According to DFT-PBEsol, NiFeBaP2O8 (space group R3, no. 146) has a unit cell volume (hexagonal axes) of 466.5 Å³ and a number of atoms in the cell of 39.